[HSE] ZnNiGeO4 (No. 91): calculated minimum direct band gap = 3.65 eV
[r²SCAN] LaMgGe (No. 129): incompressibility = 60 GPa
[r²SCAN] YbPdAl (No. 62): ε1 at 633 nm = -4.3, imaginary part of the dielectric constant at a wavelength of 633 nm = 19
[r²SCAN shifted to the HSE06 gap + SOC] NaSrI3 (No. 174): n(E ⊥ c) at 589 nm = 1.85, refractive index along the c axis at 589 nm = 1.93
[HSE] Ag2PdPt5 (No. 38): average volume per atom = 15.7 Å^3/atom
[r²SCAN] Y12Co5In (No. 71): ΔHf = -0.17 eV/atom
[r²SCAN] Ag3BS4 (No. 31): CIE L* = 43, CIELAB red-green coordinate a* = 22, b* (CIELAB color) = 9, C* = 24
[PBEsol on HSE06 bands + SOC] wurtzite BeTe, +1.2% biaxial strain parallel to (0001) (remark: doubtful): 300 K electron mobility averaged over x, y and z = 208.2 cm2/V·s, μn (∥ strain plane, avg., 300 K) = 272.8 cm2/V·s, μn (300 K, normal to strain plane) = 78.82 cm2/V·s, hole mobility at 300 K averaged over x, y and z = 527.6 cm2/V·s, mean μp within the strained plane at T = 300 K = 626.8 cm2/V·s [observed: unstrained BeTe (zincblende, F-43m): hole mobility 20 cm²/(V s) (298 K)]
[r²SCAN with HSE06's shift] amorphous Ge34Sb20Te30S16 (remark: a learned potential made the glass; this method failed a lab check: Tauc gap, between like materials): calculated Tauc optical gap = 0.397 eV
[r²SCAN+rVV10] C20H16N2O (No. 2): hole effective mass at 8° from the normal to the ac plane = 5.8 mₑ, mh* (11° from a) = 7.5 mₑ, hole effective mass at 4° from the c axis = 12 mₑ
[r²SCAN] La2CuZn3 (Fmmm): spectral extent of optical hyperbolicity = 0.00 eV, mean imaginary part of the interband dielectric function from 800 to 2500 nm = 43
[r²SCAN+rVV10 with HSE06 band edges] rock-salt PbSe (Fm-3m), interstitial Pb, in the growth that favours it most (remark: further charges may be stable): E_form (EF at midgap) = 1.90 eV